{"formula": "YIn₃Cl₆", "sg": "P2₁/c, no. 14", "xc": "r2SCAN+rVV10", "Vzz(Y) [×10²¹ V/m²]": -1.51, "ηQ(Y)": 0.45}
{"formula": "hP16-tungsten triboride", "xc": "r2SCAN", "Vzz(B) [×10²¹ V/m²]": 0.68, "ηQ(B)": 0.34, "size of the B NMR quadrupolar coupling CQ [MHz]": 0.663, "B NQR frequency ν_NQR (highest line) [MHz]": 0.338}
{"formula": "CrPS", "sg": "P2₁3, no. 198", "xc": "r2SCAN", "Vzz(Cr) [×10²¹ V/m²]": -0.24, "ηQ(Cr)": 0.00, "size of the Cr NMR quadrupolar coupling CQ [MHz]": 0.867, "Cr NQR frequency ν_NQR (highest line) [MHz]": 0.434, "Vzz(P) [×10²¹ V/m²]": 13.8, "ηQ(P)": 0.00}
{"formula": "Ca₂Cu₂Ga₃", "sg": "C2/m, no. 12", "xc": "r2SCAN", "Vzz(Ca) [×10²¹ V/m²]": -2.18, "ηQ(Ca)": 0.88, "size of the Ca NMR quadrupolar coupling CQ [MHz]": 2.15, "Ca NQR frequency ν_NQR (highest line) [MHz]": 0.422, "Vzz(Cu) [×10²¹ V/m²]": 2.14, "ηQ(Cu)": 0.26}
{"formula": "W₂NCl₉", "sg": "P2₁/c, no. 14", "xc": "r2SCAN+rVV10", "Vzz(N) [×10²¹ V/m²]": -3.45, "ηQ(N)": 0.23, "size of the N NMR quadrupolar coupling CQ [MHz]": 1.70, "N NQR frequency ν_NQR (highest line) [MHz]": 1.38}
{"formula": "NdRhGe₂", "sg": "Cmcm, no. 63", "xc": "r2SCAN", "Vzz(Rh) [×10²¹ V/m²]": -1.74, "ηQ(Rh)": 0.43}
{"formula": "LaCo₂Sb₂", "sg": "P4/nmm, no. 129", "xc": "r2SCAN", "Vzz(La) [×10²¹ V/m²]": 0.92, "ηQ(La)": 0.00, "size of the La NMR quadrupolar coupling CQ [MHz]": 4.58, "La NQR frequency ν_NQR (highest line) [MHz]": 0.980}
{"formula": "Mg(XeF₂)₂(AsF₆)₂", "sg": "Pbam, no. 55", "xc": "r2SCAN+rVV10", "Vzz(Mg) [×10²¹ V/m²]": -1.29, "ηQ(Mg)": 0.31, "size of the Mg NMR quadrupolar coupling CQ [MHz]": 6.23, "Mg NQR frequency ν_NQR (highest line) [MHz]": 1.83, "Vzz(As) [×10²¹ V/m²]": -4.91, "ηQ(As)": 0.38}
{"formula": "La₆FeBi₂", "sg": "P-62m, no. 189", "xc": "r2SCAN+rVV10", "Vzz(Fe) [×10²¹ V/m²]": -6.41, "ηQ(Fe)": 0.12, "Vzz(Bi) [×10²¹ V/m²]": -4.57, "ηQ(Bi)": 0.48, "size of the Bi NMR quadrupolar coupling CQ [MHz]": 46.6, "Bi NQR frequency ν_NQR (highest line) [MHz]": 7.62}
{"formula": "Cs2RbBi2Cl9", "sg": "P321", "xc": "r2SCAN+rVV10", "Vzz(Cs) [×10²¹ V/m²]": 1.76, "ηQ(Cs)": 0.00, "size of the Cs NMR quadrupolar coupling CQ [MHz]": 0.146, "Cs NQR frequency ν_NQR (highest line) [MHz]": 0.031, "Vzz(Rb) [×10²¹ V/m²]": 0.49, "ηQ(Rb)": 0.00}
{"formula": "MgAl₂TeS₆", "sg": "C2/c, no. 15", "xc": "r2SCAN", "Vzz(Mg) [×10²¹ V/m²]": -0.76, "ηQ(Mg)": 0.42, "size of the Mg NMR quadrupolar coupling CQ [MHz]": 3.64, "Mg NQR frequency ν_NQR (highest line) [MHz]": 1.06, "Vzz(Al) [×10²¹ V/m²]": 1.83, "ηQ(Al)": 0.19}
{"formula": "ScPt₂Cu", "sg": "P4/mmm, no. 123", "xc": "r2SCAN", "Vzz(Sc) [×10²¹ V/m²]": -1.71, "ηQ(Sc)": 0.00, "size of the Sc NMR quadrupolar coupling CQ [MHz]": 9.08, "Sc NQR frequency ν_NQR (highest line) [MHz]": 1.95, "Vzz(Cu) [×10²¹ V/m²]": -2.65, "ηQ(Cu)": 0.00}
{"formula": "Mg7FeSi4O16", "sg": "P-1", "xc": "r2SCAN+U", "Vzz(Fe) [×10²¹ V/m²]": 18.8, "ηQ(Fe)": 0.21}
{"formula": "Mg₄Ag₂ZnGa₂", "sg": "P-1, no. 2", "xc": "r2SCAN", "Vzz(Ga) [×10²¹ V/m²]": -6.03, "ηQ(Ga)": 0.22, "size of the Ga NMR quadrupolar coupling CQ [MHz]": 24.9, "Ga NQR frequency ν_NQR (highest line) [MHz]": 12.6}
{"formula": "C12H12CuN2O2S", "sg": "P-1", "xc": "r2SCAN+rVV10", "Vzz(Cu) [×10²¹ V/m²]": -8.48, "ηQ(Cu)": 0.56, "size of the Cu NMR quadrupolar coupling CQ [MHz]": 45.1, "Cu NQR frequency ν_NQR (highest line) [MHz]": 23.7, "Vzz(S) [×10²¹ V/m²]": 21.1, "ηQ(S)": 0.05}
{"formula": "LaCu₄Al", "sg": "Cmmm, no. 65", "xc": "r2SCAN", "Vzz(La) [×10²¹ V/m²]": 5.41, "ηQ(La)": 0.42, "size of the La NMR quadrupolar coupling CQ [MHz]": 26.9, "La NQR frequency ν_NQR (highest line) [MHz]": 5.67, "Vzz(Al) [×10²¹ V/m²]": -0.54, "ηQ(Al)": 0.22}
{"formula": "Lu₃Ga₅O₁₂ garnet", "xc": "r2SCAN", "Vzz(Lu) [×10²¹ V/m²]": 8.59, "ηQ(Lu)": 0.75, "size of the Lu NMR quadrupolar coupling CQ [MHz]": 725, "Lu NQR frequency ν_NQR (highest line) [MHz]": 146, "Vzz(O) [×10²¹ V/m²]": 5.36, "ηQ(O)": 0.63}
{"formula": "Ca₂Pd₁₂P₇", "sg": "P-3, no. 147", "xc": "r2SCAN", "Vzz(Ca) [×10²¹ V/m²]": -0.44, "ηQ(Ca)": 0.00, "size of the Ca NMR quadrupolar coupling CQ [MHz]": 0.432, "Ca NQR frequency ν_NQR (highest line) [MHz]": 0.092}
{"formula": "Ba₃CeInS₆", "sg": "R-3c, no. 167", "xc": "r2SCAN+rVV10", "Vzz(Ba) [×10²¹ V/m²]": 4.63, "ηQ(Ba)": 0.43, "size of the Ba NMR quadrupolar coupling CQ [MHz]": 26.4, "Ba NQR frequency ν_NQR (highest line) [MHz]": 13.6, "Vzz(In) [×10²¹ V/m²]": -1.95, "ηQ(In)": 0.00}
{"formula": "NbFe₄Zn", "sg": "F-43m, no. 216", "xc": "r2SCAN", "Vzz(Nb) [×10²¹ V/m²]": 0.00, "Vzz(Fe) [×10²¹ V/m²]": -8.28, "ηQ(Fe)": 0.00, "Vzz(Zn) [×10²¹ V/m²]": 0.00}
{"formula": "Y₃RhPt₂ZnIn₂", "sg": "Amm2, no. 38", "xc": "r2SCAN", "Vzz(In) [×10²¹ V/m²]": -2.72, "ηQ(In)": 0.57, "size of the In NMR quadrupolar coupling CQ [MHz]": 50.8, "In NQR frequency ν_NQR (highest line) [MHz]": 8.24}
{"formula": "AgAu₂", "sg": "Pnma, no. 62", "xc": "r2SCAN", "Vzz(Ag) [×10²¹ V/m²]": -1.14, "ηQ(Ag)": 0.24}
{"formula": "Sr2MgPt", "sg": "R3m", "xc": "r2SCAN+rVV10", "Vzz(Mg) [×10²¹ V/m²]": 2.40, "ηQ(Mg)": 0.00, "size of the Mg NMR quadrupolar coupling CQ [MHz]": 11.5, "Mg NQR frequency ν_NQR (highest line) [MHz]": 3.46}
{"formula": "La₃MnGa₃", "sg": "C2/m, no. 12", "xc": "r2SCAN", "Vzz(Mn) [×10²¹ V/m²]": -0.94, "ηQ(Mn)": 0.37, "size of the Mn NMR quadrupolar coupling CQ [MHz]": 7.53, "Mn NQR frequency ν_NQR (highest line) [MHz]": 2.20}